1. LaYZn₂As₂O₂ (space group P4mm, no. 99), V_As defect, Wyckoff site 1a, x = 0, y = 0, z = 0.46: r²SCAN with HSE06 band edges transition level above valence band (+1/0) 1.10 eV, transition level below conduction band (+1/0) 0.47 eV, transition level above valence band (0/-1) 1.17 eV, transition level below conduction band (0/-1) 0.40 eV, transition level above valence band (-1/-2) 1.21 eV, transition level below conduction band (-1/-2) 0.36 eV
2. wurtzstannite Cu₂HgGeS₄, V_Ge defect: r²SCAN with HSE06 band edges (remark: further charges may be stable) transition level above valence band (+2/0) 0.35 eV, transition level below conduction band (+2/0) 0.83 eV
3. K5AuP2 (space group P63/mmc), P vacancy: r²SCAN+rVV10 with HSE06 band edges transition level above valence band (+1/0) 1.11 eV, transition level below conduction band (+1/0) 0.12 eV
4. polar orthorhombic HfO₂ (space group Pca2₁, no. 29), C_Hf defect: HSE (remark: further charges may be stable) transition level above valence band (-2/-3) 4.99 eV, transition level below conduction band (-2/-3) 1.09 eV, transition level above valence band (-3/-4) 5.21 eV, transition level below conduction band (-3/-4) 0.87 eV
5. cubic Ag2O (space group Pn-3m), interstitial Cu: HSE transition level above valence band (+1/0) 0.99 eV, transition level below conduction band (+1/0) 0.15 eV
6. wurtzite ZnO, N_O–N_O pair: r²SCAN transition level above valence band (+2/-1) 0.76 eV, transition level above valence band (-1/-2) 1.50 eV
7. PtP2O6 (space group Pmna), N on O's site, site 4g at 0.25 0.35 0.25: HSE (remark: further charges may be stable) transition level above valence band (0/-1) 0.61 eV, transition level below conduction band (0/-1) 3.78 eV
8. CaBi₂HfO₆ (space group R3, no. 146), V_O defect, at (0.03, 0.75, 0.61) on the 9b Wyckoff position: r²SCAN with HSE06 band edges (remark: further charges may be stable) transition level above valence band (+2/0) 2.61 eV, transition level below conduction band (+2/0) 1.68 eV
9. BaP₄Te₂ (space group Pnma, no. 62), Se_P defect, crystallographic site 4c, frac. coords. [0.1, 0.25, 0.67]: HSE transition level above valence band (+1/-1) 1.04 eV, transition level below conduction band (+1/-1) 0.67 eV
10. bixbyite In₂O₃ (space group Ia-3, no. 206), Ga_In–Ga_In pair: HSE transition level above valence band (+1/0) 0.57 eV, transition level below conduction band (+1/0) 2.04 eV
11. wurtzite GaN (space group P63mc), B on Ga's site next to interstitial Ga: HSE (remark: the host may rearrange around B_Ga–Ga_i(-1)) transition level above valence band (0/-1) 3.14 eV, transition level below conduction band (0/-1) 0.05 eV
12. a-SiN (atomic ratio Si:N = 42.9:57.1), Se_N defect, arithmetic mean over sites: HSE (remark: this method failed its lab check in oxides; a learned potential made the glass) transition level above valence band (+1/-1) 2.40 eV, transition level below conduction band (+1/-1) 1.81 eV
13. Hg₃ZnS₄ (space group P-43m, no. 215), Li_Zn defect: HSE transition level above valence band (+1/-1) 0.26 eV, transition level below conduction band (+1/-1) 0.78 eV
14. Cu₂InAlS₄ (space group I-42m, no. 121), Hᵢ defect: HSE transition level above valence band (+1/-1) 1.18 eV, transition level below conduction band (+1/-1) 0.58 eV
15. ScInS₂ (space group R-3m, no. 166), V_S defect: DD-RSH-CAM transition level above valence band (+2/0) 0.62 eV, transition level below conduction band (+2/0) 0.26 eV
16. K-phase YSiO₂N (space group C2/c, no. 15), V_O defect, frac. coords [0.14, 0.15, 0.2], Wyckoff symbol 8f: HSE (remark: By its imaginary polar vibration the perfect crystal would distort at 0 K, and these numbers are for the undistorted form) transition level above valence band (+2/+1) 2.62 eV, transition level below conduction band (+2/+1) 3.15 eV, transition level above valence band (+1/0) 2.76 eV, transition level below conduction band (+1/0) 3.01 eV
17. YAG (Y3Al5O12) (space group Ia-3d), Cr on Al's site, site 16a at 0 0 0: DD-RSH-CAM transition level above valence band (+2/+1) 0.17 eV, transition level below conduction band (+2/+1) 7.97 eV, transition level above valence band (+1/0) 1.97 eV, transition level below conduction band (+1/0) 6.18 eV, transition level above valence band (0/-1) 6.73 eV, transition level below conduction band (0/-1) 1.41 eV
18. YZnPO (space group R-3m, no. 166), V_Zn defect: DD-RSH-CAM (remark: further charges may be stable) transition level above valence band (+2/-2) 0.10 eV, transition level below conduction band (+2/-2) 2.19 eV
19. SrZn2Sb2 (space group P-3m1), Al on Zn's site: HSE transition level above valence band (+1/0) 0.38 eV, transition level below conduction band (+1/0) 0.00 eV
20. a-O-Ta (28.6 at.% Ta, balance O), Cᵢ defect, arithmetic mean over sites: HSE (remark: this method failed its lab check; a learned potential made the glass; often metastable) transition level above valence band (-1/-3) 4.05 eV, transition level below conduction band (-1/-3) 0.83 eV
21. AgCoO2 (space group P63/mmc), interstitial H: HSE transition level above valence band (+1/0) 1.63 eV, transition level below conduction band (+1/0) 1.12 eV
22. Sr₂MgTeO₆ (space group C2/m, no. 12), N_O defect, 8j, frac. coords. 0.02 0.26 0.28: HSE transition level above valence band (+1/0) 1.25 eV, transition level below conduction band (+1/0) 3.33 eV, transition level above valence band (0/-1) 2.26 eV, transition level below conduction band (0/-1) 2.32 eV
23. Ba₃TiS₅ (space group I4/mcm, no. 140), Tiᵢ defect: r²SCAN+rVV10 with HSE06 band edges (remark: further charges may be stable) transition level above valence band (+3/+2) 0.77 eV, transition level below conduction band (+3/+2) 1.44 eV, transition level above valence band (+2/+1) 1.38 eV, transition level below conduction band (+2/+1) 0.83 eV
24. Ba₄Nb₂O₉ (space group P6₃/m, no. 176), Mo_Nb defect: HSE transition level above valence band (+1/0) 3.39 eV, transition level below conduction band (+1/0) 1.77 eV, transition level above valence band (0/-1) 4.17 eV
25. CsTeSe₃ (space group P2₁/c, no. 14), Cl_Se defect, 4e Wyckoff site, (x, y, z) = (0.35, 0.01, 0.71): HSE (remark: further charges may be stable) transition level above valence band (+1/-1) 0.38 eV, transition level below conduction band (+1/-1) 0.92 eV
26. RbAg3S2 (space group C2/m), Ba on Rb's site: HSE transition level above valence band (+1/0) 1.12 eV, transition level below conduction band (+1/0) 0.02 eV
27. Cd₃Te₂Se (space group Cc, no. 9), V_Se defect: r²SCAN+rVV10 with HSE06 band edges transition level above valence band (+2/0) 0.70 eV, transition level below conduction band (+2/0) 0.77 eV
28. Ga2SiSe (space group I-42d), interstitial Si: r²SCAN with HSE06 band edges transition level above valence band (+2/+1) 0.50 eV, transition level below conduction band (+2/+1) 1.25 eV, transition level above valence band (+1/0) 0.72 eV, transition level below conduction band (+1/0) 1.03 eV, transition level above valence band (0/-1) 1.19 eV, transition level below conduction band (0/-1) 0.56 eV
29. NaAu(IO₃)₄ (space group P1, no. 1), Hᵢ defect: DD-RSH-CAM transition level above valence band (+1/0) 3.05 eV, transition level below conduction band (+1/0) 1.77 eV, transition level above valence band (0/-1) 4.04 eV, transition level below conduction band (0/-1) 0.78 eV
30. chalcopyrite MgSnAs2 (space group I-42d), Sn on As's site: r²SCAN+rVV10 with HSE06 band edges transition level above valence band (+1/0) 0.18 eV, transition level below conduction band (+1/0) 1.12 eV, transition level above valence band (0/-1) 0.86 eV, transition level below conduction band (0/-1) 0.43 eV
31. Ba₂Y(CO₃)₂F₃ (space group Pbcn, no. 60), Cl_O defect, Wyckoff position 8d at (0.09, 0.48, 0.89): r²SCAN with HSE06 band edges (remark: further charges may be stable) transition level above valence band (+1/-1) 3.99 eV, transition level below conduction band (+1/-1) 3.37 eV
32. monoclinic ZrO₂, V_O–V_Zr pair: PBE0 transition level above valence band (-2/-3) 5.35 eV